First-principles data

Rb2GeAs2 (Ibam, orthorhombic)
functional: r2SCAN+rVV10
formation enthalpy: -0.52 eV atom⁻¹

ordered In0.5Ga0.5Se (Cm, monoclinic), isolated sheet, 2L
functional: r2SCAN+D3(BJ)
cleavage energy: 0.36 J m-2

SrNiF6 (R-3m)
functional: r2SCAN+U
density: 4.48 g/cm3

lead gallium telluride PbGa2Te4 (I-4, tetragonal)
functional: a fit to the RPA's screening (on r2SCAN's bands)
range-separation parameter: 1.13 Å⁻¹

zirconium tin sulfide ZrSnS4 (P-3m1, trigonal), gap: HSE06, wavelength: 589, thickness: 500
functional: r2SCAN+rVV10 with independent particles and HSE06's gap, at long wavelengths
zero-frequency IPA refractive index n(0): 2.76
zero-frequency birefringence at the independent-particle level: 0.264

ordered W0.5Mo0.5O3 (P4mm, tetragonal)
functional: SevenNet-0 (machine-learned potential)
minimum optical phonon frequency ω_min at the Γ point (imaginary modes negative): -66.80 cm-1

calcium bismuth mercury oxide CaBiHgO3 (P-3m1, trigonal)
functional: r2SCAN+rVV10
formation enthalpy: -1.61 eV atom⁻¹

Ge5As4 (C2/m, monoclinic)
functional: DFT (r2SCAN)
formation enthalpy: -0.03 eV atom⁻¹

rocksalt strontium sulfide, (001) plane strained biaxially by -0.75%
functional: DFT (PBE)
reciprocal of the direction-averaged inverse hole effective mass: 0.517 m0

InTeCl (indium telluride chloride) (Pnnm, orthorhombic)
functional: hybrid DFT (HSE06)
calculated band gap: 2.58 eV

RbCuThSe3 (Cmcm)
functional: DFT (r2SCAN)
formation enthalpy: -1.56 eV atom⁻¹

sodium chromium molybdenum nitride NaCrMo3N5 (R3m, rhombohedral)
functional: DFT (r2SCAN)
density: 7.10 g/cm3
ΔE vs. competing phases: -3 meV/atom
crystal binding energy relative to isolated atoms: 5.17 eV atom⁻¹
N(E_F): 0.28 per eV per atom

calcium magnesium palladium silicide CaMg2PdSi (I4/mmm, tetragonal)
functional: DFT (r2SCAN)
cell volume per atom: 20.3 Å3/atom

Ge3WN6 (P-31m, trigonal), spin-restricted
functional: r2SCAN+rVV10
cell volume per atom: 11.9 Å3/atom

rubidium sodium cadmium telluride RbNaCdTe2 (I-4m2, tetragonal)
functional: DFT (r2SCAN)
cell volume per atom: 35.2 Å3/atom

ordered ZnS0.5Te0.5 (P-4m2, tetragonal), (001) plane strained biaxially by +1.2%
functional: DFT-LDA
reciprocal of the direction-averaged inverse hole effective mass: 0.225 m0
strain energy per atom: 1.723 meV/atom
average of the two in-plane principal stresses (tension taken as positive): 0.997 GPa